the Bethe-Salpeter equation (on r²SCAN's bands) run on HfSe2O6 (P-3) finished: lowest singlet exciton binding energy from the Bethe–Salpeter equation = 1.064 eV, splitting between the lowest singlet and the lowest bright exciton = 0.000 meV, E(first non-dark singlet) − E(S1) = 0.000 meV, total oscillator strength of the first bright excitonic transition = 4.69 per nm³, oscillator strength f of the lowest-energy bright exciton, maximized over light polarization = 7.0 per nm³, singlet–triplet exchange splitting of the lowest exciton = 680.5 meV
the Bethe-Salpeter equation (on r²SCAN's bands) run on Mg3Ca4H14 (P-62m) finished: lowest singlet exciton binding energy from the Bethe–Salpeter equation = 0.537 eV, singlet–triplet exchange splitting of the lowest exciton = 125.0 meV, oscillator strength f of the lowest-energy bright exciton, maximized over light polarization = 1.2 per nm³, total oscillator strength of the first bright excitonic transition = 0.80 per nm³, E(first non-dark singlet) − E(S1) = 0.000 meV, splitting between the lowest singlet and the lowest bright exciton = 0.000 meV
the Bethe-Salpeter equation (on r²SCAN's bands) run on C10H17 (P-1) finished: lowest singlet exciton binding energy from the Bethe–Salpeter equation = 0.901 eV, splitting between the lowest singlet and the lowest bright exciton = 0.000 meV, E(first non-dark singlet) − E(S1) = 0.000 meV, total oscillator strength of the first bright excitonic transition = 3.75 per nm³, oscillator strength f of the lowest-energy bright exciton, maximized over light polarization = 11.3 per nm³, singlet–triplet exchange splitting of the lowest exciton = 2022.8 meV